formula; space group; theory; computed layer band gap [eV]
Cu3(SeO3)2I2; C2/m; hybrid DFT (HSE06); 2.51
Ca2O(OH)2; P-3m1; r²SCAN+rVV10; 3.88
ordered PdTe1.6Se0.4; Cm; hybrid DFT (HSE06); 0.43
strontium tetrachloroaluminate; P2/c; hybrid DFT (HSE06); 7.07
C3H2KN5O5; P21/c; hybrid DFT (HSE06); 3.39
ordered HfSe1.5S0.5; P-3m1; hybrid DFT (HSE06); 1.38
C6H6CoNO3P; P-1; hybrid DFT (HSE06); 3.82
EuTc2O8; P-3m1; hybrid DFT (HSE06); 0.77